Simulation summary

NiGeO$_{3}$ in No. 155; DFT-r2SCAN; magnetization M: 0.40 μB/atom
Fe$_{5}$Ga in No. 65; DFT-PBEsol; a-axis length: 3.911 Å; lattice parameter b: 11.70 Å; unit cell dimension c: 2.964 Å; volumetric mass density: 8.541 g cm⁻³; avg. NN distance r$_{NN}$: 2.434 Å
Mn$_{5}$FeC$_{2}$ in No. 31, pressurized to 4 GPa; DFT-r2SCAN; volume: 8.8 Å³/atom
CaNi$_{5}$Sn$_{3}$ in No. 63; DFT-r2SCAN; product of resistivity and electron mean free path along the least favourable axis: 27.8 ×10⁻¹⁶ Ω m²
LaCoN3 in P-1; DFT-r2SCAN; shear modulus of elasticity: 25.7 GPa; Young's modulus E: 69.0 GPa; Poisson's ratio (μ): 0.34; volumetric mass density: 5.17 g cm⁻³; inverse volume compressibility: 61.7 GPa; elastic anisotropy index Aᵁ: 3.4
Nb$_{2}$BSb in No. 194; DFT-r2SCAN; density of states at the Fermi level with spin-orbit coupling: 0.32 per eV per atom
NaC$_{2}$N$_{3}$ in No. 14; DFT-r2SCAN; m$_{e}$*: 8.60 m0
SrAl$_{8}$ in No. 139; DFT-r2SCAN; product of resistivity and electron mean free path along the least favourable axis: 11.9 ×10⁻¹⁶ Ω m²
LiTlCuF$_{6}$ in No. 163; DFT-r2SCAN; calculated minimum direct band gap: 1.02 eV; bandgap calculated with spin–orbit coupling (SOC): 1.00 eV
orthorhombic lanthanum tantalate, electrons as charge carriers; r2SCAN with spin–orbit coupling; thermoelectric power (TEP) at 900 K with doping of 1e+18 per cubic centimetre: -759 uV/K; thermoelectric power (TEP) at 900 K with doping of 1e+19 per cubic centimetre: -561 uV/K; thermoelectric power (TEP) at 900 K with doping of 1e+20 per cubic centimetre: -365 uV/K; thermoelectric power (TEP) at 900 K with doping of 1e+21 per cubic centimetre: -179 uV/K
Cd$_{3}$Zn$_{2}$S$_{4}$Se in No. 160; DFT-HSE06; lowest zone-center optical phonon frequency (negative if imaginary): 29.42 1/cm
In$_{2}$Al$_{2}$N$_{3}$Sb in No. 5; DFT-PBEsol; lowest zone-center optical phonon frequency (negative if imaginary): 85.50 1/cm
PdZrO$_{3}$ in No. 2; DFT-r2SCAN; volumetric mass density: 6.80 g cm⁻³; energy above the convex hull of competing phases: 67 meV atom⁻¹
GaAlO3 in R3c; DD-RSH-CAM with spin-orbit coupling; calculated energy by which the lowest direct gap exceeds the band gap with the DD-RSH-CAM functional: 0.07 eV
Rh2CuAl in P4mm; DFT (LDA); formation energy per atom: -0.31 eV per atom
Hf$_{16.67}$Si$_{16.67}$O$_{66.67}$ glass, Cl$_{i}$ defect; DFT-HSE06 (remark: this method failed its lab check; a learned potential made the glass); SD of the (+1/0) level above E$_{V}$ over sites: 0.26 eV; SD of the (0/-1) level above E$_{V}$ over sites: 0.21 eV; SD of the (+1/-1) level above E$_{V}$ over sites: 0.20 eV